With r2SCAN+rVV10, we obtain for KCuZnAs (space group R3m) a unit-cell volume (hexagonal axes, Z = 3) of 277.2 Å³. With PET-OMAD-S (machine-learned potential), we obtain for CuAgIn2Sn2Se8 (space group Imm2) a unit-cell volume of 689.1 Å³ and a number of formula units Z of 2. Calculations on Hg2ZnTe3 (space group I-4m2) with r2SCAN+D3(BJ) yield a unit-cell volume (Z = 2) of 389.2 Å³ and a volume per atom of 32.43 Å³. With DFT-LDA, we obtain for stolzite (lead tungsten oxide) a unit-cell volume (Z = 4) of 339.2 Å³. With r2SCAN meta-GGA, we obtain for BaHfCuAs3 (space group Cmcm) a unit-cell volume of 577.0 Å³, a number of atoms in the cell of 24 and a volume per atom of 24.04 Å³. With DFT (PBEsol), we obtain for Cu2SnSb (space group R-3m) a unit-cell volume (hexagonal axes, Z = 3) of 227.9 Å³. With DFT (PBEsol), we obtain for In4Sb3As (space group P-43m) a unit-cell volume of 264.3 Å³ and a number of formula units Z of 1. Calculations on La2Rh4PtBi3 (space group P-4m2) with MACE-MPA-0 (machine-learned potential) yield a unit-cell volume (10 atoms) of 224.5 Å³. Calculations on Cd2ZnSeTe2 (space group P3m1) with revTPSS yield a unit-cell volume (Z = 1) of 183.1 Å³. Calculations on tribarium silicate (Ba3SiO5) (space group I4/mcm) with rigid-ion Morse (force field) yield a unit-cell volume of 611.5 Å³ and a number of atoms in the cell of 36. Calculations on Ba3SrNb2O9 (space group P-3m1) with MACE-MPA-0 (machine-learned potential) yield a unit-cell volume (15 atoms) of 246.4 Å³. With DFT (PBE), we obtain for CoPt2Cu (space group Pmmm) a unit-cell volume (4 atoms) of 54.79 Å³ and a volume per atom of 13.70 Å³. Calculations on Fe4Co2SiP (space group P-4m2) with r2SCAN+rVV10 yield a unit-cell volume (Z = 1) of 85.04 Å³ and a volume per atom of 10.63 Å³. Calculations on delta′-Ti2N (space group I41/amd) with GFN1-xTB (tight binding) yield a unit-cell volume of 146.8 Å³ and a number of atoms in the cell of 12. With r2SCAN meta-GGA, we obtain for Ca2N2H (space group C2/c) a unit-cell volume of 295.7 Å³, a number of atoms in the cell of 20 and a volume per atom of 14.79 Å³. Calculations on YZrZn2 (space group P4/mmm) with r2SCAN+SOC yield a unit-cell volume (4 atoms) of 81.20 Å³. Calculations on Sc2GeSe (space group P3m1) with OFR2 yield a unit-cell volume (8 atoms) of 164.7 Å³ and a volume per atom of 20.58 Å³. Calculations on Sc4S7O (space group Cm) with DFT (PBEsol) yield a unit-cell volume of 432.3 Å³ and a number of atoms in the cell of 24. Calculations on AgScSe2 (space group R-3m) with PET-OMat-S (machine-learned potential) yield a unit-cell volume (hexagonal axes) of 323.7 Å³ and a number of formula units Z of 3. Calculations on SrZn2Sb2 (space group P-3m1) with SevenNet-l3i5 (machine-learned potential) yield a unit-cell volume of 139.9 Å³ and a number of atoms in the cell of 5. Calculations on In2GeSb2Te7 (space group P-3m1) with r2SCAN+rVV10 yield a unit-cell volume of 372.9 Å³ and a number of formula units Z of 1. With optB88-vdW, we obtain for AlCu (space group Pm-3m) a unit-cell volume (Z = 1) of 26.82 Å³. With HSE06 hybrid DFT, we obtain for NaCl-type indium monophosphide a unit-cell volume of 164.3 Å³ and a number of atoms in the cell of 8. With r2SCAN+rVV10, we obtain for POCl3 (space group Pnma) a unit-cell volume (Z = 4) of 470.8 Å³.